## Bi2 In1 Y1 in P4/mmm, No. 123
PBEsol results
cell volume (4 atoms): 111.7 Å³

## CdI2-type HfS$_2$
PET-MAD-S 1.6+D3(BJ) (machine-learned potential) results
volume of the conventional unit cell: 67.08 Å³
number of atoms in the cell: 3
volume per atom: 22.36 Å³

## Ru3 Ta1 in Pm$\bar{3}$m, No. 221
r2SCAN results
cell volume V (Z = 1): 58.04 Å³

## ScNi2Si3 in I4/mmm
PBEsol results
unit cell volume (24 atoms): 333.3 Å³
volume per atom: 13.89 Å³

## O2 Si1 in Imma, No. 74
r2SCAN results
unit-cell volume (24 atoms): 269.5 Å³

## Ag1 Ba1 Si3 in I4mm, No. 107
r2SCAN results
volume of the unit cell: 209.9 Å³
number of atoms in the cell: 10

## Cl1 K1 Li2 Se1 in I4mm, No. 107
PET-OMAD-S (machine-learned potential) results
unit cell volume: 225.6 Å³
number of formula units Z: 2
volume per atom: 22.56 Å³

## Eu1 Fe1 H6 Na1 in F$\bar{4}$3m, No. 216
r2SCAN results
unit cell volume (Z = 4): 357.5 Å³

## In1 P5 Zn4 in P2$_1$/m, No. 11
r2SCAN+rVV10 results
cell volume V: 393.4 Å³
number of atoms in the cell: 20
volume per atom: 19.67 Å³

## Ni1 Si4 Ti1 in P4/mmm, No. 123
r2SCAN results
unit-cell volume (6 atoms): 87.31 Å³

## Al5 Ga3 N7 P1 in P3m1, No. 156
r2SCAN results
unit cell volume: 187.0 Å³
number of atoms in the cell: 16

## Hf3 Mg2 O8 in P6$_3$mc, No. 186
HSE06 results
unit-cell volume (Z = 2): 323.2 Å³

## ScHfZr2 in P-6m2
r2SCAN results
volume of the unit cell (4 atoms): 93.84 Å³

## Ge1 Hf1 Si1 Ta2 in Pmc2$_1$, No. 26
r2SCAN results
cell volume (Z = 2): 166.4 Å³
volume per atom: 16.64 Å³

## F1 N1 Si1 in Pmn2$_1$, No. 31
r2SCAN+rVV10 results
unit cell volume (Z = 2): 67.32 Å³
volume per atom: 11.22 Å³

## Ga1 In1 S4 Zn1 in I$\bar{4}$, No. 82
PBEsol results
unit cell volume (Z = 2): 304.8 Å³